Computed values

Formula  Symmetry  Case  Functional  Remark  Result
rubidium platinum oxide (Rb3PtO2)  Pnnm, No. 58  -  r²SCAN+rVV10  -  hole mass (along a) 7.1 m_e; hole mass (along c) 11 m_e; hole mass (along b) 15 m_e
Mg2InBi2  P4/mbm  -  r²SCAN+rVV10  -  permittivity at 633 nm (ε1) -2.8; permittivity at 633 nm (ε2) 39
BaLaS2F  P4/nmm, No. 129  +0.5% (100) biaxial strain  r2SCAN meta-GGA  -  lowest optical phonon at the zone centre (negative if imaginary) 16.06 cm⁻¹
Ca-Pd-Sn compound Ca2Pd6Sn  P-3m1, No. 164  -  r2SCAN meta-GGA  -  interband ε2 (3 eV) 9.9; interband ε2 (5 eV) 4.8
rubidium magnesium cadmium bromide (Rb3MgCd2Br9)  P-3m1, No. 164  -  HSE06 hybrid DFT  -  calculated least direct gap 2.73 eV; calculated band gap with spin-orbit coupling 2.46 eV; calculated least direct gap with spin-orbit coupling 2.57 eV
4H-SiC  -  Cl_C–C_i pair  HSE06 hybrid DFT  Cl_C–C_i(+1) has rearranged away from the named sites  binding energy (positive if they attract) (Fermi level at the valence band's top) -2.34 eV; binding energy (positive if they attract) (Fermi level at mid-gap) 3.35 eV
Bi3SbSe6  P21/m, No. 11  (20-1) surface  r²SCAN+rVV10  -  surface energy 0.3 J/m2
cesium barium aluminum fluoride (CsBa2Al2F11)  I4/mmm, No. 139  -  r²SCAN + SOC  -  valence spin splitting 0.00 meV; valence spin splitting coefficient α 0.00 eV Å; conduction spin splitting 0.00 meV; conduction spin splitting coefficient α 0.00 eV Å
sodium thallium magnesium chloride (NaTlMgCl6)  P-31c, No. 163  -  r²SCAN+rVV10 shifted to the HSE06 gap  -  refractive index at long wavelengths 1.82; electronic permittivity 3.33; refractive index at 589 nm 1.88; birefringence at long wavelengths 0.041; birefringence at 589 nm 0.049; Abbe number 21
Pb3SnTe4  Pmn21  (010) surface, ending in Te over Sn  r²SCAN+rVV10  -  tensile surface stress averaged over directions 0.1 N/m
LiBiO2  Ibam  -  r²SCAN+rVV10  -  mean Bader basin volume (Li) 3.0 Å³; mean Bader basin volume (Bi) 20.7 Å³; mean Bader basin volume (O) 16.1 Å³
Zr5Al3  P63/mcm  -  r2SCAN meta-GGA  -  mean Bader basin volume (Zr) 18.9 Å³; mean Bader basin volume (Al) 24.1 Å³
SrCoRuGe2  I-4m2  -  GGA-PBEsol  -  lowest optical phonon at the zone centre (negative if imaginary) 131.8 cm⁻¹; resistivity from phonons at 300 K (in the basal plane) 36.61 μΩ cm; resistivity from phonons at 300 K (along c) 15.24 μΩ cm; electron-phonon coupling constant λ 0.268; electrons' mean free path at 300 K 7.501 nm
nickel platinum selenide (NiPt2Se6)  C2/m, No. 12  -  r²SCAN + SOC  The undoped crystal's own electrons and holes change the coefficient by 10 μV/K or more up to 10²⁰ per cm³ at 300 K, up to 10²⁰ at 600 K and up to 10²¹ at 900 K, and the second set's often at heavier doping and lower temperature too. Those values, of which some even have their sign reversed, hang on the overlap, and on giving electrons and holes the same relaxation time. r2SCAN can close a real gap. HSE06 gives these bands a gap of 0.11 eV  undoped Seebeck coefficient (300 K) -63 μV/K; undoped Seebeck coefficient (600 K) -72 μV/K; undoped Seebeck coefficient (900 K) -59 μV/K
Ti-Zn-Sn compound Ti2Zn3Sn  Pm, No. 6  -  r2SCAN meta-GGA  -  formation energy -0.2 eV/atom
non-crystalline Ge19Te69Se12  -  -  r²SCAN+rVV10  a learned potential made the glass  density 5.311 g/cm³; Young's modulus 19.112 GPa; mean coordination 2.480; mean bond length 2.665 Å; formation energy 0.036 eV/atom